Calculated properties

| Compound | Space group | Case | Functional | Remark | Result |
|---|---|---|---|---|---|
| tetragonal CuPS<sub>3</sub> | P4<sub>2</sub>/mnm | at 4 GPa | r²SCAN+D4 | - | lowest optical phonon at the zone centre (negative if imaginary) 47.81 cm⁻¹; mean electronic relative permittivity 7.399; long-wavelength refractive index (mean over directions) 2.720 |
| BaLa3Pd | I4mm | - | PBEsol | - | lowest optical phonon at the zone centre (negative if imaginary) -44.07 cm⁻¹ |
| Mn2Ge | P63/mmc | - | PET-OMat-S (machine-learned potential) | - | lowest optical phonon at the zone centre (negative if imaginary) 56.42 cm⁻¹ |
| RbAsCl3F | P1 | - | PBEsol | - | lowest optical phonon at the zone centre (negative if imaginary) 44.34 cm⁻¹ |
| orthorhombic Ca<sub>4</sub>SSe<sub>3</sub> | Cmmm | (001)-plane biaxial strain: -1.2% | r2SCAN | - | lowest optical phonon at the zone centre (negative if imaginary) 90.94 cm⁻¹; mean electronic relative permittivity 5.001; long-wavelength refractive index (mean over directions) 2.236 |
| trigonal VRuTaN<sub>3</sub> | P3 | - | PET-OMat-S (machine-learned potential) | - | lowest optical phonon at the zone centre (negative if imaginary) -124.6 cm⁻¹ |
| trigonal Sc<sub>3</sub>Sb<sub>2</sub>S | P-3m1 | - | MACE-MPA-0 (machine-learned potential) | - | lowest optical phonon at the zone centre (negative if imaginary) 91.24 cm⁻¹ |
| pyrite-type SiN<sub>2</sub> | - | +1% [110] uniaxial strain | r²SCAN+D3(BJ) | - | lowest optical phonon at the zone centre (negative if imaginary) 416.7 cm⁻¹; mean electronic relative permittivity 5.201; long-wavelength refractive index (mean over directions) 2.281 |
| TiW3 | Immm | - | r2SCAN | - | lowest optical phonon at the zone centre (negative if imaginary) 145.9 cm⁻¹ |
| Sn3Ge8Pb | P3m1 | -2.25% biaxial strain in the (11-20) plane | optPBE-vdW | - | lowest optical phonon at the zone centre (negative if imaginary) 21.55 cm⁻¹ |
| trigonal AlPGeS | P3m1 | - | LDA | - | lowest optical phonon at the zone centre (negative if imaginary) 77.72 cm⁻¹; mean electronic relative permittivity 8.597; long-wavelength refractive index (mean over directions) 2.932 |
| cubic AlWNb<sub>2</sub> | Fm-3m | - | PET-OMAD-S (machine-learned potential) | - | lowest optical phonon at the zone centre (negative if imaginary) 146.3 cm⁻¹ |
| tetragonal CuRhLa<sub>2</sub>C | P4/mmm | - | vdW-DF2 | - | lowest optical phonon at the zone centre (negative if imaginary) 54.75 cm⁻¹ |
| rhombohedral AlAuSe<sub>2</sub> | R-3m | at the lattice parameters of AuAlS<sub>2</sub> | PBEsol | - | lowest optical phonon at the zone centre (negative if imaginary) 29.36 cm⁻¹; mean electronic relative permittivity 9.426; long-wavelength refractive index (mean over directions) 3.070; birefringence (extraordinary less ordinary index) 0.368 |
| orthorhombic V<sub>2</sub>CN | Amm2 | - | PET-OMat-S (machine-learned potential) | - | lowest optical phonon at the zone centre (negative if imaginary) 191.2 cm⁻¹ |
| monoclinic AlNaSe<sub>2</sub> | C2/c | (001)-plane biaxial strain: +1.6% | PET-OMat-S+D3(BJ) (machine-learned potential) | doubtful: it relaxed to a cell whose proportions differ from the given one's by over 8% | lowest optical phonon at the zone centre (negative if imaginary) 76.00 cm⁻¹ |